Calculated properties

Compound, Symmetry, System, Theory, Remark, Result, experiment
half-Heusler ZrPtSn (100) surface, -, "terminated by Pt over ZrSn, from the bulk band edges", r²SCAN, -, surface ionization energy 5.00 eV, -
AgAsO4, "C2/c, No. 15", -, r²SCAN, -, mean Bader charge (Ag) 1.32 e; mean Bader charge (As) 2.80 e; mean Bader charge (O) -1.03 e, -
BaIrAs2, -, "slab model of the (001) surface, approximately 11 Å thick, indexed in the ordered unit cell, with Ni on the outermost Ir sites", HISS, -, work function 3.52 eV, -
K3Li2Ba3Al4O2(BO3)6F, "P-62c, No. 190", -, r²SCAN, -, mean Bader charge (F) -0.89 e, -
WC-type HfS, "P-6m2, No. 187", -, r²SCAN+rVV10, -, density 10.30 g/cm³; energy above competing phases -175 meV/atom; cohesive energy 6.62 eV/atom; states at Fermi level 0.06 per eV per atom, -
Mg7Zr, "P-6m2, No. 187", -, r²SCAN, -, reflectance (450 nm) 65 %; reflectance (550 nm) 63 %; reflectance (633 nm) 68 %; reflectance (650 nm) 69 %, -
CsLiNpBr6, "P-31c, No. 163", -, r²SCAN+rVV10, -, hole mass (in the ab plane) 31 m_e, -
AlSb (110) [F-43m] with a CuAl2 (211) [I4/mcm] overlayer, -, -, r²SCAN+rVV10 with HSE06 band edges, this method failed a lab check: a barrier's change between two metals on one substrate, electron barrier 0.905 eV; hole barrier 0.649 eV, -
Th2Se5, "Pbcn, No. 60", -, r²SCAN, -, mean electron mass 0.23 electron masses, -
InAuAs2, "C2/m, No. 12", (001) plane strained biaxially by -0.8%, PET-OMat-S (machine-learned potential), -, "energy relative to the unstrained cell 0.894 meV/atom; mean in-plane stress, positive in tension -0.794 GPa", -
Ba2BiInS5, "Cmc21, No. 36", -, GW (G0W0@r²SCAN), -, theoretical band gap 2.59 eV, "optical gap 1.55 eV (powder, 298 K, diffuse reflectance)"
ZrOTe, "P4/nmm, No. 129", -, r²SCAN+rVV10, -, energy of formation -2.41 eV per atom, -
CaInSn2, "P4/mmm, No. 123", -, r²SCAN, -, states at the Fermi level 0.43 per eV per atom, -
NaAu3ZrSe2S2, "Cmm2, No. 35", -, GGA-PBEsol, -, extinction coefficient at 193 nm 1.364, -
ZrOS (110) [P213] on top of Tm2O3 (110) [Ia-3], -, -, r²SCAN+rVV10, -, work of separation 1.29 J/m²; shortest distance across 1.86 Å; interface dipole 2.50 eV, -
La2Mn2O3Se2, I4/mmm, -, r²SCAN, -, shear modulus 44.7 GPa; Young's modulus 114 GPa; Poisson ratio 0.27; density 6.09 g/cm³; hydrostatic bulk modulus 77.3 GPa; universal anisotropy index 0.54, -